Computed values

Formula; Space group; Method; Result
zinc blende AlP; -; DFT (r2SCAN); "unit cell volume 164.4 Å³; number of formula units Z 4"
I1 P1 Zn1; Cmcm, no. 63; rVV10; unit cell volume (Z = 4) 331.1 Å³
Al2 Cd1 O4; R3m, no. 160; DFT (r2SCAN); "unit cell volume (hexagonal axes) 454.4 Å³; number of atoms in the cell 42"
Hg4 Ni1 Pd3; P4/mmm, no. 123; DFT (r2SCAN); unit cell volume (Z = 1) 135.5 Å³
O33 Ta12 W1; C2, no. 5; r²SCAN+rVV10; "unit cell volume 1263 Å³; number of formula units Z 2"
Sc3YN; Pm-3m; DFT (r2SCAN); "unit cell volume 100.7 Å³; number of formula units Z 1"
C6H4BCl3N2Se; C2/m; r²SCAN+rVV10; "unit cell volume 952.0 Å³; number of formula units Z 4"
RaBaFeTeO6; I-4m2; r²SCAN+U; "unit cell volume (Z = 2) 282.4 Å³; volume per atom 14.12 Å³"
HfTi3Ta4Si4; Amm2; PET-OMAD-S (machine-learned potential); "unit cell volume 398.0 Å³; number of formula units Z 2"
Al2 In4 N3 Sb3; P3m1, no. 156; HISS; unit cell volume (Z = 1) 263.1 Å³
Cr2 Cu1 O14 P4; P21/c, no. 14; r²SCAN+U; unit cell volume (Z = 2) 520.4 Å³
Cl2 O1 Se1; P-1, no. 2; r²SCAN+rVV10; unit cell volume (Z = 2) 192.9 Å³
Ge1 Si3 Ta2; Amm2, no. 38; DFT-PBEsol; "unit cell volume (12 atoms) 177.9 Å³; volume per atom 14.83 Å³"
Al2 As1 In1 Se4 Zn1; P1, no. 1; r²SCAN+rVV10; unit cell volume (Z = 1) 223.3 Å³
As1 B2 N1; P-6m2, no. 187; DFT (LDA); "unit cell volume (4 atoms) 51.37 Å³; volume per atom 12.84 Å³"
NiTa2O6; C2/m; DFT-PBEsol; "unit cell volume 213.5 Å³; number of atoms in the cell 18; volume per atom 11.86 Å³"
gersdorffite-P213 (NiAsS); -; DFT (r2SCAN); "unit cell volume (Z = 4) 182.9 Å³; volume per atom 15.24 Å³"
As1 Ge1 P1; Pmc21, no. 26; optB86b-vdW; unit cell volume (12 atoms) 282.7 Å³
Al4 As1 Sb3; P3m1, no. 156; PET-OMAD-S (machine-learned potential); "unit cell volume 220.0 Å³; number of atoms in the cell 8"
Ce12 Cs1 O24; P2/m, no. 10; r²SCAN+U; "unit cell volume 567.9 Å³; number of atoms in the cell 37; volume per atom 15.35 Å³"
Cs2HgTe; Fm-3m; DFT (r2SCAN); "unit cell volume 730.2 Å³; number of formula units Z 4"
In2 Se4 Zn1; Fd-3m, no. 227; DFT-PBEsol; "unit cell volume 1373 Å³; number of formula units Z 8"
Pd2 Ru1 Sc3; P4/mmm, no. 123; r²SCAN+rVV10; "unit cell volume 102.6 Å³; number of formula units Z 1"
Hg4 Mg2 S1 Se5; Cm, no. 8; PET-OMat-S (machine-learned potential); "unit cell volume 689.3 Å³; number of atoms in the cell 24; volume per atom 28.72 Å³"